DFT results

ilmenite-type MgSnO3 (space group R-3) by DFT (r2SCAN) → nearest-neighbour bond length d(Sn–O) 2.03 Å, nearest-neighbour bond length d(Mg–O) 2.06 Å
(H3O)Cl·2H2O (space group Cc) by r2SCAN+rVV10 → nearest-neighbour bond length d(O–H) 0.98 Å, nearest-neighbour bond length d(H–Cl) 2.00 Å
ZnPdYGe2 (space group I-4m2) by DFT (r2SCAN) → Ge–Ge nearest-neighbor distance 2.43 Å, nearest-neighbour bond length d(Pd–Ge) 2.52 Å, nearest-neighbour bond length d(Zn–Ge) 2.52 Å, nearest-neighbour bond length d(Y–Ge) 3.14 Å
NiZrAs (space group Pnma) by DFT (r2SCAN) → nearest-neighbour bond length d(Ni–As) 2.36 Å, nearest-neighbour bond length d(Zr–As) 2.77 Å